Calculated properties

PbTi2C in P63/mmc, No. 194; r2SCAN; unit-cell volume (8 atoms) 124.6 Å³
CuSi3 in P-6m2, No. 187; PBEsol; unit-cell volume (4 atoms) 52.98 Å³; volume per atom 13.24 Å³
Hg4Cd2S3Se3 in Cm, No. 8; PBEsol; unit-cell volume 647.3 Å³; number of formula units Z 2
In4Mg2Te5 in P-6m2, No. 187; r2SCAN+rVV10; unit-cell volume (Z = 1) 347.1 Å³
V2CoO6 in C2/c, No. 15; r2SCAN+U; unit-cell volume (Z = 4) 479.5 Å³
Cs8Mg3Sn(SeO4)8·24H2O in P-1, No. 2; r2SCAN; unit-cell volume (124 atoms) 1567 Å³
ZnAuSr2 in P21/m, No. 11; r2SCAN; unit-cell volume 242.6 Å³; number of formula units Z 2
AlMg2TlTe4 in I-42m, No. 121; r2SCAN+rVV10; unit-cell volume (Z = 2) 519.5 Å³
CuIrSi2 in Pmn21, No. 31; r2SCAN; unit-cell volume (8 atoms) 110.8 Å³; volume per atom 13.85 Å³
GaCrS3 in Cmc21, No. 36; rVV10; unit-cell volume (Z = 4) 395.4 Å³
BaF in P4/nmm, No. 129; vdW-DF3-opt2; unit-cell volume 133.6 Å³; number of formula units Z 2
PbSnSi2Se6 in P312, No. 149; rVV10; unit-cell volume 277.4 Å³; number of atoms in the cell 10
Ti5SiN8 in R-3m, No. 166; PET-MAD-S 1.6 (machine-learned potential); unit-cell volume (hexagonal axes, Z = 3) 439.1 Å³
Ni5LaP3 in Cmcm, No. 63; r2SCAN; unit-cell volume 481.3 Å³; number of formula units Z 4; volume per atom 13.37 Å³
HfIrAl in Cmcm; r2SCAN; unit-cell volume (12 atoms) 203.9 Å³; volume per atom 16.99 Å³
B2 AlIr in Pm-3m, No. 221; PBEsol; unit-cell volume (Z = 1) 26.79 Å³
ScLu3C2Cl4 in Pm, No. 6; HSE06+D3(BJ); unit-cell volume 190.9 Å³; number of atoms in the cell 10
CuLaSi in I41md, No. 109; r2SCAN; unit-cell volume 256.4 Å³; number of atoms in the cell 12
V3Ta4 in P6/mmm, No. 191; r2SCAN; unit-cell volume (Z = 1) 113.2 Å³; volume per atom 16.17 Å³
B2 AlCo; optB88-vdW; unit-cell volume (2 atoms) 23.47 Å³
Ga3Sc in Fm-3m, No. 225; HSE06; unit-cell volume (Z = 4) 298.0 Å³
cubic In2ZnS4 in Fd-3m, No. 227; PBEsol; unit-cell volume 1186 Å³; number of formula units Z 8; volume per atom 21.18 Å³
InZn2Mg8 in C2/m, No. 12; r2SCAN; unit-cell volume (22 atoms) 475.2 Å³; volume per atom 21.60 Å³
VPd2Au in P4/mmm; rev-vdW-DF2; unit-cell volume 60.22 Å³; number of formula units Z 1
Ga7Bi2 in P-31m; PBEsol; unit-cell volume (9 atoms) 193.7 Å³
SnPdCu2 in F-43m, No. 216; PBE; unit-cell volume 245.1 Å³; number of atoms in the cell 16
CuLa2CaSr in P4/mmm, No. 123; SG4; unit-cell volume 186.0 Å³; number of formula units Z 1
AlZn2AgSr in Imm2, No. 44; MACE-MPA-0 (machine-learned potential); unit-cell volume 217.7 Å³; number of atoms in the cell 10; volume per atom 21.77 Å³
CaB6 in Pm-3m, No. 221; r2SCAN; unit-cell volume 70.84 Å³; number of formula units Z 1
rock-salt SrTe in Fm-3m; PBEsol; unit-cell volume 289.5 Å³; number of formula units Z 4; volume per atom 36.18 Å³
BiFeO3 in Pm-3m; LAK (remark: doubtful); unit-cell volume 61.27 Å³; number of atoms in the cell 5
tetrataenite (FeNi); PBE; unit-cell volume 22.77 Å³; number of formula units Z 1